DFT results

r2SCAN + SOC predicts that rhombohedral CsInBrCl in R3m, rhombohedral has a magnitude of the valence-band spin splitting of 62 meV and a conduction-electron spin splitting of 0.00 meV.

r2SCAN predicts that LuZrTi2P2 in I4mm (+1.5% biaxial strain in the (001) plane) has an electronic DOS in a window of about ±0.2 eV centered on the Fermi energy of 0.725 states/eV per atom, an E(ε) − E(0) of 6.665 meV/atom and an average of the two in-plane principal stresses (tension taken as positive) of 3.956 GPa.

r2SCAN gives monoclinic AgPtTeO6 in C2/c, monoclinic a B0 of 110 GPa.

BLYP gives the (110) surface of BaCaCdAs2 in Cmc21 (8.6 Å film) a VBM depth below vacuum of 2.9 eV.